r2SCAN+rVV10 gives Ba2TiSe4 (P21/m) a lattice vibrational entropy at 50 K of 54.6 J/(mol K), a lattice vibrational entropy at 100 K of 130.2 J/(mol K), a lattice vibrational entropy at 200 K of 230.3 J/(mol K), a lattice vibrational entropy at 298 K of 295.4 J/(mol K), a lattice vibrational entropy at 600 K of 413.7 J/(mol K) and a lattice vibrational entropy at 1000 K of 502.6 J/(mol K). r²SCAN gives tetragonal NaMgAs (P4/nmm) a lattice vibrational entropy at 50 K of 10.5 J/(mol K), a lattice vibrational entropy at 100 K of 34.5 J/(mol K), a lattice vibrational entropy at 200 K of 74.1 J/(mol K), a lattice vibrational entropy at 298 K of 101.4 J/(mol K), a lattice vibrational entropy at 600 K of 151.8 J/(mol K) and a lattice vibrational entropy at 1000 K of 189.6 J/(mol K). r²SCAN gives Cu3CdTi4O12 (Im-3) a lattice vibrational entropy at 50 K of 24 J/(mol K), a lattice vibrational entropy at 100 K of 92 J/(mol K), a lattice vibrational entropy at 200 K of 250 J/(mol K), a lattice vibrational entropy at 298 K of 390 J/(mol K), a lattice vibrational entropy at 600 K of 692 J/(mol K) and a lattice vibrational entropy at 1000 K of 936 J/(mol K). r²SCAN predicts that monoclinic SrNb2O6 (C2/m) has a lattice vibrational entropy at 50 K of 13.5 J/(mol K), a lattice vibrational entropy at 100 K of 49.5 J/(mol K), a lattice vibrational entropy at 200 K of 124.2 J/(mol K), a lattice vibrational entropy at 298 K of 186.3 J/(mol K), a lattice vibrational entropy at 600 K of 319.5 J/(mol K) and a lattice vibrational entropy at 1000 K of 428.4 J/(mol K). In the lab, SrNb2O6 (P21/c) shows a standard entropy of 173.9 J/(mol K) (298.15 K, low-temperature heat capacity). r2SCAN+rVV10 predicts that trigonal SnGeTe3 (P-31m) has a lattice vibrational entropy at 50 K of 46.5 J/(mol K), a lattice vibrational entropy at 100 K of 105.0 J/(mol K), a lattice vibrational entropy at 200 K of 181.0 J/(mol K), a lattice vibrational entropy at 298 K of 228.5 J/(mol K), a lattice vibrational entropy at 600 K of 314.0 J/(mol K) and a lattice vibrational entropy at 1000 K of 377.5 J/(mol K). r²SCAN predicts that orthorhombic NbCoP (Pnma) has a lattice vibrational entropy at 50 K of 2.4 J/(mol K), a lattice vibrational entropy at 100 K of 15.3 J/(mol K), a lattice vibrational entropy at 200 K of 46.2 J/(mol K), a lattice vibrational entropy at 298 K of 70.8 J/(mol K), a lattice vibrational entropy at 600 K of 119.1 J/(mol K) and a lattice vibrational entropy at 1000 K of 156.6 J/(mol K). r²SCAN gives trigonal PbRe2O8 (P31m) a lattice vibrational entropy at 50 K of 59 J/(mol K), a lattice vibrational entropy at 100 K of 129 J/(mol K), a lattice vibrational entropy at 200 K of 232 J/(mol K), a lattice vibrational entropy at 298 K of 308 J/(mol K), a lattice vibrational entropy at 600 K of 468 J/(mol K) and a lattice vibrational entropy at 1000 K of 598 J/(mol K). r²SCAN gives monoclinic CuMgP4O12 (C2/c) a lattice vibrational entropy at 50 K of 16 J/(mol K), a lattice vibrational entropy at 100 K of 65 J/(mol K), a lattice vibrational entropy at 200 K of 175 J/(mol K), a lattice vibrational entropy at 298 K of 275 J/(mol K), a lattice vibrational entropy at 600 K of 509 J/(mol K) and a lattice vibrational entropy at 1000 K of 715 J/(mol K). r²SCAN gives α-Al2O3 a lattice vibrational entropy at 50 K of 0.5 J/(mol K), a lattice vibrational entropy at 100 K of 4.5 J/(mol K), a lattice vibrational entropy at 200 K of 25.0 J/(mol K), a lattice vibrational entropy at 298 K of 51.0 J/(mol K), a lattice vibrational entropy at 600 K of 118.0 J/(mol K) and a lattice vibrational entropy at 1000 K of 177.0 J/(mol K). When it is measured, the standard entropy is 50.92 J/(mol K) (α). r²SCAN gives monoclinic La2AlN3 (C2/c) a lattice vibrational entropy at 50 K of 11.4 J/(mol K), a lattice vibrational entropy at 100 K of 38.4 J/(mol K), a lattice vibrational entropy at 200 K of 91.2 J/(mol K), a lattice vibrational entropy at 298 K of 134.4 J/(mol K), a lattice vibrational entropy at 600 K of 226.2 J/(mol K) and a lattice vibrational entropy at 1000 K of 299.4 J/(mol K). r²SCAN gives hexagonal perovskite RbMgH3 (P63/mmc) a lattice vibrational entropy at 50 K of 9.5 J/(mol K), a lattice vibrational entropy at 100 K of 27.0 J/(mol K), a lattice vibrational entropy at 200 K of 56.5 J/(mol K), a lattice vibrational entropy at 298 K of 81.0 J/(mol K), a lattice vibrational entropy at 600 K of 142.0 J/(mol K) and a lattice vibrational entropy at 1000 K of 198.0 J/(mol K). r²SCAN gives trigonal MgZn2N2 (P-3m1) a lattice vibrational entropy at 50 K of 9.0 J/(mol K), a lattice vibrational entropy at 100 K of 31.5 J/(mol K), a lattice vibrational entropy at 200 K of 77.5 J/(mol K), a lattice vibrational entropy at 298 K of 115.0 J/(mol K), a lattice vibrational entropy at 600 K of 193.0 J/(mol K) and a lattice vibrational entropy at 1000 K of 254.5 J/(mol K). r²SCAN predicts that monoclinic BiMnS2Br (C2/m) has a lattice vibrational entropy at 50 K of 31.5 J/(mol K), a lattice vibrational entropy at 100 K of 77.5 J/(mol K), a lattice vibrational entropy at 200 K of 146.0 J/(mol K), a lattice vibrational entropy at 298 K of 192.0 J/(mol K), a lattice vibrational entropy at 600 K of 276.5 J/(mol K) and a lattice vibrational entropy at 1000 K of 340.0 J/(mol K). r²SCAN predicts that Tb(SeO3)Cl (Pnma) has a lattice vibrational entropy at 50 K of 19.8 J/(mol K), a lattice vibrational entropy at 100 K of 56.4 J/(mol K), a lattice vibrational entropy at 200 K of 117.0 J/(mol K), a lattice vibrational entropy at 298 K of 162.0 J/(mol K), a lattice vibrational entropy at 600 K of 253.8 J/(mol K) and a lattice vibrational entropy at 1000 K of 327.0 J/(mol K). r²SCAN predicts that monoclinic ScP5 (P2_1/m) has a lattice vibrational entropy at 50 K of 6.0 J/(mol K), a lattice vibrational entropy at 100 K of 30.6 J/(mol K), a lattice vibrational entropy at 200 K of 86.4 J/(mol K), a lattice vibrational entropy at 298 K of 132.6 J/(mol K), a lattice vibrational entropy at 600 K of 227.4 J/(mol K) and a lattice vibrational entropy at 1000 K of 301.8 J/(mol K). r²SCAN predicts that InZrF5 (P21/c) has a lattice vibrational entropy at 50 K of 35.7 J/(mol K), a lattice vibrational entropy at 100 K of 79.1 J/(mol K), a lattice vibrational entropy at 200 K of 153.3 J/(mol K), a lattice vibrational entropy at 298 K of 210.0 J/(mol K), a lattice vibrational entropy at 600 K of 322.7 J/(mol K) and a lattice vibrational entropy at 1000 K of 409.5 J/(mol K).